Crystal; Space group; Method; Remark; Result
cubic V(100)/orthorhombic InBr(010) Schottky contact, coincidence cell 2; -; r2SCAN+rVV10 with HSE06 band edges; this method failed a lab check: a barrier's change between two metals on one substrate; "n-type Schottky barrier height 0.610 eV; p-type Schottky barrier height 0.695 eV"
NaCmMo₂O₈; No. 82; r²SCAN; -; enthalpy of formation -2.57 eV per atom